Simulation summary

compound & space group & system & functional & remark & result \\
\hline
YTiNbO$_{6}$ & P2$_{1}$/c & - & r2SCAN meta-GGA & - & electron density of states mass 7.5 m_e; effective density of conduction states at 300 K 5.2e+20 per cm³; distance to the next conduction band 0.00 eV; hole mass 2.4 m_e; hole density of states mass 2.5 m_e; effective density of valence states at 300 K 9.8e+19 per cm³ \\
Ba$_{2}$Mg$_{2}$Sb$_{2}$O & P6$_{3}$/mmc & - & r2SCAN meta-GGA & - & hole mass (harmonic mean over directions) 0.282 m_e \\
Ba$_{2}$CoGe$_{2}$O$_{7}$ & P$\bar{4}$2$_{1}$m & - & r2SCAN+U & - & mean spins with what they induce (Co) 3 μB \\
CaPtP(1 0 2) slab & Pmc2$_{1}$ & - & r2SCAN+rVV10 & - & surface energy 1.29 J/m2 \\
KNa$_{2}$TlI$_{4}$ & P2/m & - & r2SCAN+rVV10 shifted to the HSE06 gap & - & onset of direct absorption at 1 per μm 4.08 eV; calculated onset above band gap 0.17 eV; onset of direct absorption at 10 per μm 4.50 eV; direct absorption at 589 nm 0.00 per μm; efficiency of an ideal solar cell 0.5 μm thick by direct absorption 0.0 % \\
Au$_{6}$In$_{2}$Si & R$\bar{3}$m & - & r2SCAN meta-GGA & - & field gradient Vzz (In) -15.3 ×10²¹ V/m²; field gradient's asymmetry (In) 0.00; quadrupole coupling size (In) 286 MHz; highest NQR line (In) 47.7 MHz; field gradient Vzz (Si) 3.08 ×10²¹ V/m²; field gradient's asymmetry (Si) 0.00 \\
GeBr$_{2}$Cl$_{2}$ & F$\bar{4}$3m & - & r2SCAN+D4 & - & calculated band gap 2.87 eV \\
Sr$_{2}$LaNbO$_{6}$ & P2$_{1}$/c & - & r2SCAN meta-GGA & - & hole mass (at 23° from [101]) 3.6 m_e; hole mass (along b) 6.0 m_e; hole mass (at 12° from [10−1]) 9.6 m_e \\
BaPd$_{2}$PtIn$_{4}$ & R$\bar{3}$m & - & r2SCAN meta-GGA & - & states at the Fermi level 0.35 per eV per atom \\
Fe$_{7}$Ga & I4/mmm & fixed Fe$_{7}$Sn cell & DFT (PBEsol) & - & net moment 2.05 μB/atom \\
MgGa$_{2}$GeN$_{4}$ & I$\bar{4}$2m & Ce on the Mg site (Ce$_\text{Mg}$) & r2SCAN with HSE06 band edges & further charges may be stable & unpaired electrons (charge +2) 0.00; unpaired electrons (charge +1) 1 \\
SrRhAl3 & P4/nmm & - & r2SCAN meta-GGA & - & reflectance (450 nm) 52 %; reflectance (550 nm) 57 %; reflectance (633 nm) 55 %; reflectance (650 nm) 55 % \\
Fe$_{5}$Al$_{3}$ & Cmmm & -0.75% uniaxial strain parallel to [001] & DFT (PBEsol) & - & reflectance at 589 nm 57.67 %; refractive index at 589 nm 3.239; extinction coefficient at 589 nm 3.555; refractive index at 193 nm 1.832; extinction coefficient at 193 nm 1.972 \\
Pm(0001) [P6$_{3}$/mmc]/NiSb(10$\bar{1}$0) [P6$_{3}$/mmc] junction & - & - & r2SCAN+rVV10 & - & work of separation 2.42 J/m²; shortest distance across 2.81 Å; contact potential -1.37 eV \\
YSc$_{3}$(BO$_{3}$)$_{4}$ & P$\bar{1}$ & - & r2SCAN meta-GGA & - & gap slope with pressure 29.1 meV/GPa; calculated gap slope with log volume -4.71 eV; hydrostatic bulk modulus 162 GPa \\
YP(100) [Fm$\bar{3}$m]/V$_{3}$Si(100) [Pm$\bar{3}$n] junction & - & - & r2SCAN+rVV10 & - & work of separation 2.10 J/m²; shortest distance across 2.37 Å; contact potential -0.0695 eV \\